crystal  symmetry  case  method  remark  result
ordered In0.75Al0.25P0.25Sb0.75  Pmm2  neutral P interstitial, 32-atom cell, from the pure elements  LDA  doubtful: it includes the strain energy of another functional's geometry  formation enthalpy 1.45 eV
ZnRhNiTa  F-43m  -  r2SCAN  -  average Bader volume per Ta atom 13.3 Å^3; average Bader volume per Ni atom 12.9 Å^3; average Bader volume per Rh atom 17.7 Å^3; average Bader volume per Zn atom 11.6 Å^3